## Zr4BN2 (Cmcm)
r²SCAN+rVV10 results
volume of the unit cell (Z = 4): 396.8 Å³

## Gd3NCl6 (P-1)
r²SCAN+rVV10 results
volume of the unit cell (Z = 2): 496.6 Å³

## monoclinic lithium zirconate
rigid-ion Morse (force field) results
volume of the unit cell (24 atoms): 242.3 Å³

## antiperovskite Mg3AsN
r²SCAN+rVV10 results
volume of the unit cell: 73.80 Å³
number of formula units Z: 1

## NiCu (C2/m)
GGA-PBE results
volume of the unit cell: 90.90 Å³
number of atoms in the cell: 8

## HfVGe (P4/nmm)
PET-OMat-S (machine-learned potential) results
volume of the unit cell (Z = 2): 99.86 Å³

## SrCoMnThO6 (P-1)
r²SCAN results
volume of the unit cell: 233.0 Å³
number of formula units Z: 2

## Y2ScInN4 (Pmmm)
TPSS results
volume of the unit cell: 108.3 Å³
number of formula units Z: 1
volume per atom: 13.54 Å³

## ZrSnSe2Te2 (P3m1)
LDA results
volume of the unit cell (Z = 1): 158.0 Å³

## Cs5K2Fe2F11 (Cm)
r²SCAN+U results
volume of the unit cell: 812.4 Å³
number of atoms in the cell: 40

## Mg2PtS4 (Imma)
r²SCAN results
volume of the unit cell: 556.7 Å³
number of atoms in the cell: 28

## Cu2SnBi (P-3m1)
MACE-MPA-0 (machine-learned potential) results
volume of the unit cell (8 atoms): 164.7 Å³
volume per atom: 20.59 Å³